DFT results

compound; symmetry; method; result
PbNpIrO6 (lead neptunium iridium oxide); P-31c; DFT (r2SCAN); unit cell volume (18 atoms) 271.1 Å³
LaVCrB6; Imm2; DFT (r2SCAN); "unit cell volume 177.5 Å³; number of formula units Z 2; volume per atom 9.860 Å³"
Ru-Cu-Al compound RuCuAl4; R-3m; DFT (r2SCAN); "unit cell volume (hexagonal axes) 292.8 Å³; number of formula units Z 3"
CaMgSi; P4/nmm; DFT (r2SCAN); "unit cell volume 139.8 Å³; number of formula units Z 2"
SbSn2Te3; P-3m1; DFT (r2SCAN); unit cell volume (6 atoms) 189.7 Å³
SrRhSi3 (strontium rhodium silicide); I4mm; DFT (r2SCAN); unit cell volume (10 atoms) 181.1 Å³
Fe3NiC (iron nickel carbide); Pm-3m; DFT-PBEsol; unit cell volume (5 atoms) 50.38 Å³
Os-Zn compound OsZn; R-3m; DFT (r2SCAN); unit cell volume (hexagonal axes, 12 atoms) 168.1 Å³
Ba2CdO3 (barium cadmium oxide); P-3m1; SevenNet-0 (machine-learned potential); "unit cell volume 112.7 Å³; number of formula units Z 1"
NbMo2Pt; P4/mmm; DFT-PBEsol; "unit cell volume (Z = 1) 62.68 Å³; volume per atom 15.67 Å³"
LaC2; C2/m; PET-OMat-S (machine-learned potential); "unit cell volume (Z = 4) 187.0 Å³; volume per atom 15.58 Å³"
MgHg2ZnTe4 (magnesium mercury zinc telluride); R3m; DFT-PBEsol; "unit cell volume (hexagonal axes) 781.1 Å³; number of formula units Z 3"
HfSnO4; P21/m; DFT-PBE; "unit cell volume 142.6 Å³; number of formula units Z 2"
LaS3Sb; Pnma; r²SCAN+rVV10; unit cell volume (Z = 4) 465.8 Å³
La2CrIr3P4 (lanthanum chromium iridium phosphide); P-4m2; DFT-PBEsol; "unit cell volume 166.7 Å³; number of formula units Z 1"
K2S3SeSrZn2; Cm; DFT (r2SCAN); "unit cell volume 470.3 Å³; number of atoms in the cell 18"